Computed values

compound, space group, theory, remark, result
Mn₂Fe₅Pd, "P4mm, #99", MACE-MPA-0 (machine-learned potential), -, cell volume V 99.32 Å³; number of formula units Z 1; volume per atom 12.42 Å³
Ca₂HgO₃, "R3̄m, #166", DFT-PBEsol, -, "cell volume V (hexagonal axes, Z = 3) 280.9 Å³"
In3As2, R-3m, DFT-PBEsol, -, cell volume V (hexagonal axes) 356.5 Å³; number of formula units Z 3
CaScAu₂Si₂, "P6̄m2, #187", DFT-r2SCAN, -, cell volume V 115.4 Å³; number of atoms in the cell 6; volume per atom 19.24 Å³
Sr₄CdInAg₈Ga₆, "I4̄2m, #121", DFT-PBEsol, -, cell volume V (40 atoms) 878.6 Å³; volume per atom 21.96 Å³
Sc6Sn2C, P-3m1, SevenNet-0 (machine-learned potential), -, cell volume V (9 atoms) 184.3 Å³
Na3SrEu2BiSb2, Amm2, r2SCAN+rVV10, -, cell volume V (Z = 2) 557.5 Å³
rutile HfO₂, -, DFT-PBE, -, cell volume V 76.63 Å³; number of atoms in the cell 6
Sc2Se3, R3m, DFT-r2SCAN, -, cell volume V (hexagonal axes) 1454 Å³; number of atoms in the cell 60; volume per atom 24.23 Å³
CuHgCdInTe₄, "I4̄, #82", DFT-r2SCAN, -, cell volume V 524.0 Å³; number of formula units Z 2
Ni₄CuAl₅, "P4/m, #83", TPSS, -, cell volume V (Z = 1) 120.4 Å³
Sc2GaN3, C2/m, PET-OMAD-S (machine-learned potential), -, cell volume V 254.6 Å³; number of formula units Z 4
Rh, "I4/mmm, #139", DFT-r2SCAN, -, cell volume V 28.22 Å³; number of atoms in the cell 2
Li3TaSSe3, R3m, PET-OMAD-S+D3(BJ) (machine-learned potential), doubtful: it relaxed to a cell whose proportions differ from the given one's by over 8%, "cell volume V (hexagonal axes, 24 atoms) 618.4 Å³"
CsSrSbCl₆, "P312, #149", r2SCAN+rVV10, -, cell volume V 333.0 Å³; number of formula units Z 1
Li₂LaCu, "F4̄3m, #216", DFT-PBEsol, -, cell volume V 329.3 Å³; number of formula units Z 4; volume per atom 20.58 Å³
Sr₂CaCu, "P4mm, #99", DFT-r2SCAN, -, cell volume V (4 atoms) 147.5 Å³; volume per atom 36.87 Å³
InGaPSb, "Pmm2, #25", CHGNet 0.3.0 (machine-learned potential), doubtful: it relaxed to a cell whose proportions differ from the given one's by over 8%, cell volume V (4 atoms) 109.5 Å³
AgMnO₂, "P6₃/mmc, #194", DFT-PBEsol, -, cell volume V (8 atoms) 90.29 Å³
Cr₂S₂ClI, "Pmm2, #25", rev-vdW-DF2, -, cell volume V 135.0 Å³; number of formula units Z 1
orthorhombic SnSe, "Pnma, #62", DFT-r2SCAN, -, cell volume V 226.3 Å³; number of formula units Z 4; volume per atom 28.29 Å³
Na18MnV5Cl36, P2, DFT-HSE06, -, cell volume V (60 atoms) 1587 Å³; volume per atom 26.45 Å³
Ba2MgPoO6, Fm-3m, DFT-r2SCAN, -, cell volume V 570.8 Å³; number of atoms in the cell 40
Zr4BiSbP2, P-6m2, DFT-r2SCAN, -, cell volume V 173.2 Å³; number of formula units Z 1
AgIn₃, "I4/mmm, #139", DFT (LDA), -, cell volume V 174.9 Å³; number of formula units Z 2
TiGeO₄, "Cmcm, #63", DFT-HSE06, -, cell volume V (Z = 4) 279.4 Å³
K₂Re₃C₂N₂Se₅, "P2₁/c, #14", DFT-r2SCAN, -, cell volume V (Z = 4) 1344 Å³
Lu₆P₂SbAs₃, "Cm, #8", DFT-PBEsol, -, cell volume V (24 atoms) 535.7 Å³
Sn₂As₃P, "Pbam, #55", DFT-HSE06, -, cell volume V (24 atoms) 653.3 Å³
CrCl₂, "Pnnm, #58", rVV10, -, cell volume V (Z = 2) 134.3 Å³
FePtNi2, Pmma, DFT-PBEsol, -, cell volume V 95.74 Å³; number of atoms in the cell 8
VCr₃Se₅S, "P1, #1", MACE-MPA-0 (machine-learned potential), -, cell volume V (10 atoms) 199.8 Å³